First-principles data

Task: estimate the HSE06 result for the hafnium zirconium vanadium nitride Hf2ZrVN4 [P4mm, No. 99] (remark: not the ground state; doubtful).
Answer: largest atomic spin magnetic moment 2.087 μB

Task: estimate the HSE06 result for RbKTlFeO4 [I-4, No. 82] (remark: not the ground state).
Answer: largest atomic spin magnetic moment 4.079 μB and enthalpy of mixing ΔH_mix from the I-4 end members K2TlFeO4 and Rb2TlFeO4 8.120 meV atom⁻¹

Q: What does r2SCAN give for NaCr3O6 [Cc]?
A: The largest atomic spin magnetic moment is 2.680 μB.

Q: What does rMS-RPBEl give for MoN2F4 [P-1, No. 2]?
A: The largest atomic spin magnetic moment is 1.743 μB.